Calculated properties

Ru₂Zr₃Si₄ (space group C2/m) / PET-MAD-S 1.6 (machine-learned potential) / unit cell volume (Z = 2) 294.5 Å³
CuBaSi (space group P4/nmm) / PBEsol / volume of the unit cell (6 atoms) 161.5 Å³ / volume per atom 26.92 Å³
PtCu (space group P-6m2) / SCAN / unit-cell volume (2 atoms) 26.49 Å³ / volume per atom 13.25 Å³
BaI2O6 (space group C2/c) / r2SCAN / unit-cell volume (Z = 4) 672.5 Å³ / volume per atom 18.68 Å³
NiTe2O5 (space group Pnma) / r2SCAN+U / conventional cell volume (64 atoms) 921.0 Å³
BN (space group F-43m) / SevenNet-l3i5 (machine-learned potential) / cell volume (Z = 4) 47.36 Å³
Ti3AlC2 (space group P63/mmc) / PBEsol / volume of the conventional unit cell (Z = 2) 149.4 Å³
FeTeCl₇ (space group P1) / rev-vdW-DF2 / cell volume V (18 atoms) 499.0 Å³
Pt₂MoSi₂Ge (space group Pmc2₁) / SevenNet-0 (machine-learned potential) / volume of the conventional unit cell 185.7 Å³ / number of formula units Z 2
AgSbO3 (space group Cmcm) / SCAN / unit cell volume (Z = 4) 250.2 Å³
Sn₄InCo (space group P4/mmm) / LAK / unit cell volume 157.7 Å³ / number of formula units Z 1
YbGa2Al2 (space group I4/mmm) / r2SCAN / cell volume V 190.0 Å³ / number of atoms in the cell 10
In₃MoNb₂Hf₆ (space group Cmmm) / PBEsol / conventional cell volume (24 atoms) 479.8 Å³ / volume per atom 19.99 Å³
MgSiAsP (space group I2₁2₁2₁) / LDA / unit-cell volume (Z = 4) 345.9 Å³
Pt₃IrTi₄Ge₄ (space group P-43m) / PET-OMAD-S (machine-learned potential) / volume of the unit cell (12 atoms) 206.9 Å³ / volume per atom 17.24 Å³
BeHf₂B (space group Amm2) / r2SCAN / volume of the conventional unit cell 113.0 Å³ / number of formula units Z 2
chalcopyrite InCuS₂ (space group I-42d) / AM05 / cell volume V 338.8 Å³ / number of formula units Z 4 / volume per atom 21.18 Å³
chalcopyrite MgGeP₂ / PBEsol / unit cell volume (Z = 4) 350.7 Å³
HgTl₂O₂ (space group C2/m) / r2SCAN+rVV10 / volume of the conventional unit cell 213.8 Å³ / number of formula units Z 2
BeRh2S4 (space group Fd-3m) / r2SCAN / unit cell volume 906.6 Å³ / number of atoms in the cell 56
Sn₈AuPd (space group C222) / PBE / cell volume 522.3 Å³ / number of atoms in the cell 20
vacancy-ordered double perovskite Rb2TiCl6 (space group Fm-3m) / r2SCAN / conventional cell volume (36 atoms) 1002 Å³
Zn3Te2S (space group P21) / r2SCANh / volume of the conventional unit cell (Z = 4) 607.0 Å³
AlB3P4 (space group Imm2) / PBE+D3(BJ) / cell volume 268.9 Å³ / number of formula units Z 2